Computed values

1. SrMnGa2Ge (P4/mmm, tetragonal): DFT-r2SCAN interband ε2 (0.5 eV) 22, interband ε2 (0.75 eV) 21, interband ε2 (1 eV) 19, interband ε2 (1.25 eV) 20, interband ε2 (1.5 eV) 19, interband ε2 (2 eV) 21
2. Nb5Ru6Sn (Immm): DFT-r2SCAN interband ε2 (3 eV) 31, interband ε2 (5 eV) 14
3. V3Se4 (C2/m, monoclinic): DFT-r2SCAN interband ε2 (0.5 eV) 5.6, interband ε2 (0.75 eV) 5.3, interband ε2 (1 eV) 7.2, interband ε2 (1.25 eV) 11, interband ε2 (1.5 eV) 9.9, interband ε2 (2 eV) 7.5
4. Nb2Co2Ga (P4/mbm, tetragonal): DFT-r2SCAN interband ε2 (3 eV) 24, interband ε2 (5 eV) 12
5. Ca3Ag5 (P-62m, hexagonal): DFT-r2SCAN interband ε2 (3 eV) 3.1, interband ε2 (5 eV) 3.7
6. PdAu6Sn (Amm2, orthorhombic): DFT-r2SCAN interband ε2 (0.5 eV) 82, interband ε2 (0.75 eV) 54, interband ε2 (1 eV) 55, interband ε2 (1.25 eV) 30, interband ε2 (1.5 eV) 20, interband ε2 (2 eV) 14
7. Sr5Au5Zn2 (C2/m, monoclinic): DFT-r2SCAN interband ε2 (3 eV) 4.9, interband ε2 (5 eV) 4.2
8. SrMgPt2Al2 (P-3m1, trigonal): DFT-r2SCAN interband ε2 (0.5 eV) 26, interband ε2 (0.75 eV) 34, interband ε2 (1 eV) 18, interband ε2 (1.25 eV) 9.6, interband ε2 (1.5 eV) 9.4, interband ε2 (2 eV) 14